Simulation summary

Task: estimate the HSE06 result for CsRbLi2Mg2O4 (space group Cm) (remark: doubtful: it includes the strain energy of another functional's geometry).
Answer: energy of mixing from CsLiMgO2 and RbLiMgO2 in the C2/m structure 3.833 meV/atom

Q: What does r2SCAN+U give for lutetium manganese oxide (Lu2Mn2O7) (space group Fd-3m)?
A: The bulk over shear modulus is 1.71, the longitudinal sound speed is 6.91 km/s, the transverse sound speed is 3.96 km/s, the mean sound speed is 4.40 km/s, the Debye temperature is 594 K and the minimum lattice thermal conductivity is 1.7 W/(m K).

Task: estimate the PBEsol result for KNaTiF6 (space group P312) (+3% biaxial strain in the (10-10) plane).
Answer: static permittivity 6.2

Task: estimate the PBEsol result for ordered Sr0.5Ca0.5O (space group I41/amd).
Answer: mean electron mass 0.53 m_e

Task: estimate the r²SCAN result for strontium silicide (SrSi8) (space group P-3m1).
Answer: energy of formation -0.10 eV/atom

Task: estimate the r2SCAN+rVV10 result for CrSiSe3 (space group R-3) (at 300 K).
Answer: lattice thermal conductivity (a) 26 W/(m K), lattice thermal conductivity (b) 26 W/(m K) and lattice thermal conductivity (c) 2.2 W/(m K)

Q: What does r2SCAN with spin–orbit coupling give for Tl2GeIBrCl2 (space group I4mm)?
A: The valence spin splitting is 0.00 meV and the conduction spin splitting is 0.00 meV.

Q: What does EAM (force field) give for FeAu intermetallic (space group R-3m)?
A: The volume is 14.2 Å³/atom.

Q: What does r2SCAN+U give for strontium lead neptunium oxide (SrPb2NpO6) (space group R3)?
A: The electrons per atom (filled shells, Pb 6s) is 1.9, the band centre from the valence band top (filled shells, Pb 6s) is -5.61 eV, the electrons per atom (filled shells, Pb 6p) is 0.9, the band centre from the valence band top (filled shells, Pb 6p) is -2.78 eV, the electrons per atom (filled shells, Np 6d) is 1.7 and the band centre from the valence band top (filled shells, Np 6d) is -3.42 eV.

Task: estimate the HISS result for a (110)-oriented surface of Ba5AgZn4 intermetallic (space group P4/mmm) (5.7 Å film).
Answer: work function 2.40 eV

Task: estimate the r²SCAN result for titanium nickel phosphide (Ti3Ni5P4) (space group Pm).
Answer: unscreened plasma energy of free electrons 1.61 eV, least unscreened plasma energy over polarisations 1.48 eV, lowest plasmon 21.03 eV, sunlight absorbed by an opaque piece 47 %, daylight through a 10 nm film 24 % and width of hyperbolic range 0.00 eV

Q: What does HSE06 give for a neutral Y-on-In antisite (site 3 of 3) in Y2Sc3In3N8 (space group P-4m2) (32-atom cell)?
A: The mean outward shift of the defect site's first shell of neighbours is 0.022 Å and the largest shift of a host atom is 0.040 Å.

Task: estimate the HSE06+D3(BJ) result for ordered W0.75Mo0.25S1.25Se0.75 (space group P3m1) (+0.8% uniaxial strain along [11-20]).
Answer: volume 17.6 Å³/atom

Q: What does r2SCAN with HSE06 band edges give for Lu on Nb's site in scheelite LuNbO4 (space group I41/a) (remark: further charges may be stable)?
A: The transition level above valence band (+1/-1) is 1.05 eV, the transition level below conduction band (+1/-1) is 4.30 eV, the transition level above valence band (-1/-2) is 1.19 eV and the transition level below conduction band (-1/-2) is 4.16 eV.

Task: estimate the r²SCAN result for potassium thallium cadmium fluoride (K3Tl3CdF8) (space group R-3m).
Answer: mean electron mass 0.67 m_e

Task: estimate the r²SCAN result for a (100)-oriented surface of iron chromium telluride (FeCr2Te4) (space group C2/m) (terminated by half a plane of Cr, with 2 Te beneath).
Answer: surface energy 0.36 J/m2

Q: What does r2SCAN+rVV10 give for PdAuBi4 intermetallic (space group I4/mcm)?
A: The interband ε2 (3 eV) is 19 and the interband ε2 (5 eV) is 6.1.

Q: What does PBEsol give for V4Mn (space group R-3m) (on the lattice of V4W)?
A: The density of states within about 0.2 eV of the Fermi level is 1.269 states/eV per atom.

Task: estimate the LDA result for a neutral Pd vacancy in Ti4Fe3Pd (space group P4/mmm) (32-atom cell).
Answer: density of states within about 0.4 eV of the Fermi level 0.949 states/eV per atom, spin polarisation near the Fermi level 4.98 %, net spin moment of the cell 0.669 μB and largest spin moment on one atom 0.199 μB

Q: What does r²SCAN give for Li2La2Pr4Ga (space group I4mm) (remark: 4f moments left out)?
A: The largest atomic moment is 0.16 μB, the magnetisation is 0.00 T and the size of the spin polarisation at Fermi level is 0.00 %.

Q: What does r²SCAN give for Sr2Pd3PtAl4 intermetallic (space group P-4m2)?
A: The nearest neighbours (Pd–Al) is 2.52 Å, the nearest neighbours (Pt–Al) is 2.52 Å and the nearest neighbours (Sr–Pd) is 3.31 Å.

Task: estimate the r2SCAN+rVV10 result for potassium thallium chloride (K3TlCl4) (space group I4/mmm).
Answer: field gradient Vzz (Tl) 2.95 ×10²¹ V/m² and field gradient's asymmetry (Tl) 0.00

Task: estimate the r²SCAN result for NiCu7 intermetallic (space group Fm-3m).
Answer: electron phonon coupling lambda 0.09, three lowest branches share of lambda 19 %, superconducting temperature 0.00 K, superconducting temperature anisotropic 0.00 K, Sommerfeld coefficient with phonon enhancement 6.1 mJ/(K² mol of formula units) and states of both spins at Fermi level 0.30 per eV per atom

Q: What does HISS+SOC give for antiperovskite Sr3PbO (space group Pm-3m) (-2% biaxial strain in the (110) plane)?
A: The energy relative to the unstrained cell is 9.134 meV/atom and the mean in-plane stress, positive in tension is -2.772 GPa.